Formula	Space group	Method	Remark	Result
C10H14N8O2	P-1, no. 2	r2SCAN+rVV10 shifted to the HSE06 gap	-	theoretical onset above band gap 0.40 eV; onset of direct absorption at 10 per μm 2.66 eV; direct absorption at 589 nm 0.00 per μm; efficiency of an ideal solar cell 0.5 μm thick by direct absorption 7.8 %
thallium iridium fluoride (TlIrF6)	R-3, no. 148	r2SCAN shifted to the HSE06 gap	-	theoretical onset above band gap 0.12 eV; onset of direct absorption at 10 per μm 1.80 eV; direct absorption at 589 nm 0.068 per μm; efficiency of an ideal solar cell 0.5 μm thick by direct absorption 14.0 %
BiSbTe3	R3m, no. 160	r2SCAN+rVV10 shifted to the HSE06 gap	-	theoretical onset above band gap 0.21 eV; onset of direct absorption at 10 per μm 1.13 eV; direct absorption at 589 nm 110 per μm; efficiency of an ideal solar cell 0.5 μm thick by direct absorption 18.3 %
rubidium palladium rhodium sulfide (Rb2PdRh2S4)	Fmmm, no. 69	r2SCAN shifted to the HSE06 gap	-	theoretical onset above band gap 0.06 eV; onset of direct absorption at 10 per μm 1.36 eV; direct absorption at 589 nm 1.6 per μm; efficiency of an ideal solar cell 0.5 μm thick by direct absorption 30.4 %
Rb2Mg3GeAs4	C222, no. 21	r2SCAN+rVV10 shifted to the HSE06 gap	-	theoretical onset above band gap 0.28 eV; onset of direct absorption at 10 per μm 1.91 eV; direct absorption at 589 nm 10 per μm; efficiency of an ideal solar cell 0.5 μm thick by direct absorption 24.9 %
K2ReI2Br4	C2/m, no. 12	r2SCAN+rVV10 shifted to the HSE06 gap	-	theoretical onset above band gap 0.15 eV; onset of direct absorption at 10 per μm 2.84 eV; direct absorption at 589 nm 0.00 per μm; efficiency of an ideal solar cell 0.5 μm thick by direct absorption 7.1 %
Li8As2Po	Immm	r2SCAN shifted to the HSE06 gap	-	theoretical onset above band gap 0.87 eV; onset of direct absorption at 10 per μm 3.19 eV; direct absorption at 589 nm 0.0060 per μm; efficiency of an ideal solar cell 0.5 μm thick by direct absorption 7.6 %
potassium calcium cadmium antimonide (KCa2Cd2Sb3)	Pnma, no. 62	r2SCAN+rVV10 shifted to the HSE06 gap	-	theoretical onset above band gap 0.53 eV; onset of direct absorption at 10 per μm 2.10 eV; direct absorption at 589 nm 10 per μm; efficiency of an ideal solar cell 0.5 μm thick by direct absorption 11.1 %
potassium lanthanum manganese telluride (KLaMnTe3)	Cmcm, no. 63	r2SCAN+rVV10 shifted to the HSE06 gap	-	theoretical onset above band gap 0.31 eV; onset of direct absorption at 10 per μm 2.76 eV; direct absorption at 589 nm 0.00 per μm; efficiency of an ideal solar cell 0.5 μm thick by direct absorption 10.0 %
LaPoI	Pmmn, no. 59	r2SCAN+rVV10 shifted to the HSE06 gap	-	theoretical onset above band gap 0.42 eV; onset of direct absorption at 10 per μm 2.71 eV; direct absorption at 589 nm 0.00 per μm; efficiency of an ideal solar cell 0.5 μm thick by direct absorption 9.9 %
La4Ni3O8	I4/mmm	r2SCAN+U shifted to the HSE06 gap	-	theoretical onset above band gap 0.27 eV; onset of direct absorption at 10 per μm 1.75 eV; efficiency of an ideal solar cell 0.5 μm thick by direct absorption 21.3 %
NdNpO4	R-3m	r2SCAN shifted to the HSE06 gap	4f levels left out	theoretical onset above band gap 0.28 eV; onset of direct absorption at 10 per μm 2.91 eV; direct absorption at 589 nm 0.00 per μm; efficiency of an ideal solar cell 0.5 μm thick by direct absorption 9.4 %
sodium bismuth telluride (NaBiTe2)	R-3m, no. 166	r2SCAN+rVV10 shifted to the HSE06 gap	-	theoretical onset above band gap 0.35 eV; onset of direct absorption at 10 per μm 2.06 eV; direct absorption at 589 nm 12 per μm; efficiency of an ideal solar cell 0.5 μm thick by direct absorption 19.4 %
Ba2Ca2Sb2Se	I4/mmm, no. 139	r2SCAN+rVV10 shifted to the HSE06 gap	-	theoretical onset above band gap 0.11 eV; onset of direct absorption at 10 per μm 2.02 eV; direct absorption at 589 nm 14 per μm; efficiency of an ideal solar cell 0.5 μm thick by direct absorption 28.2 %
CdPoI	C2/m	r2SCAN+rVV10 shifted to the HSE06 gap	-	theoretical onset above band gap 0.30 eV; onset of direct absorption at 10 per μm 2.62 eV; direct absorption at 589 nm 1.0 per μm; efficiency of an ideal solar cell 0.5 μm thick by direct absorption 21.6 %
Pb5S2I6	C2/m, no. 12	r2SCAN shifted to the HSE06 gap + SOC	-	theoretical onset above band gap 0.33 eV; onset of direct absorption at 10 per μm 2.60 eV; direct absorption at 589 nm 0.57 per μm; efficiency of an ideal solar cell 0.5 μm thick by direct absorption 16.9 %
C22H12Cl2	P21/c, no. 14	r2SCAN+rVV10 shifted to the HSE06 gap	-	theoretical onset above band gap 0.00 eV; onset of direct absorption at 10 per μm 3.00 eV; direct absorption at 589 nm 0.24 per μm; efficiency of an ideal solar cell 0.5 μm thick by direct absorption 24.5 %
strontium cerium thorium arsenide (Sr2CeThAs4)	P2/m, no. 10	r2SCAN+rVV10 shifted to the HSE06 gap	-	theoretical onset above band gap 0.17 eV; onset of direct absorption at 10 per μm 1.32 eV; direct absorption at 589 nm 31 per μm; efficiency of an ideal solar cell 0.5 μm thick by direct absorption 26.0 %
uranium neptunium oxide (U2Np3O10)	P-1, no. 2	r2SCAN+U shifted to the HSE06 gap	-	theoretical onset above band gap 0.17 eV; onset of direct absorption at 10 per μm 2.19 eV; direct absorption at 589 nm 6.4 per μm; efficiency of an ideal solar cell 0.5 μm thick by direct absorption 20.7 %
ordered Cs0.5Na2.5Sb	Immm, no. 71	r2SCAN+rVV10 shifted to the HSE06 gap	-	theoretical onset above band gap 0.13 eV; onset of direct absorption at 10 per μm 1.86 eV; direct absorption at 589 nm 16 per μm; efficiency of an ideal solar cell 0.5 μm thick by direct absorption 19.2 %
Cu2ZnGeSe2S2	Pmn21	r2SCAN shifted to the HSE06 gap	-	theoretical onset above band gap 0.15 eV; onset of direct absorption at 10 per μm 2.37 eV; direct absorption at 589 nm 5.4 per μm; efficiency of an ideal solar cell 0.5 μm thick by direct absorption 28.5 %
RhSF	P21/c	r2SCAN shifted to the HSE06 gap	-	theoretical onset above band gap 0.27 eV; onset of direct absorption at 10 per μm 2.14 eV; direct absorption at 589 nm 6.6 per μm; efficiency of an ideal solar cell 0.5 μm thick by direct absorption 21.4 %
rubidium rhodium iridium selenide (Rb3Rh2IrSe6)	C2/m, no. 12	r2SCAN shifted to the HSE06 gap	-	theoretical onset above band gap 0.20 eV; onset of direct absorption at 10 per μm 2.20 eV; efficiency of an ideal solar cell 0.5 μm thick by direct absorption 20.9 %
rubidium platinum sulfide (Rb2Pt3S4)	Fmmm, no. 69	r2SCAN+rVV10 shifted to the HSE06 gap	-	theoretical onset above band gap 0.20 eV; onset of direct absorption at 10 per μm 3.05 eV; direct absorption at 589 nm 0.00 per μm; efficiency of an ideal solar cell 0.5 μm thick by direct absorption 10.0 %